[HSE] MnMoFe2As4 in Pm (remark: another spin order may be lower): total magnetic moment per formula unit = 9.07 μB
[AM05] Sm2Mn3Sb4S12 in C2/m (remark: in its own antiferromagnetic order; 4f moments left out): total magnetic moment per formula unit = 0.00 μB
[r2SCAN+D4] AlGeSe in R-3m: total magnetic moment per formula unit = 0.00 μB
[PBE+U] RbInNi2F10 in Pmma: total magnetic moment per formula unit = 0.00 μB
[GGA-PBEsol] Hf2TaWC4 in Pmmn: total magnetic moment per formula unit = 0.00 μB
[r2SCAN+rVV10] CsK4CuAs2 in P63/mmc: total magnetic moment per formula unit = 0.00 μB
[r²SCAN] NbV4O4 in C2/m: total magnetic moment per formula unit = 0.00 μB
[r²SCAN] CaThF6 in P21/m: total magnetic moment per formula unit = 0.00 μB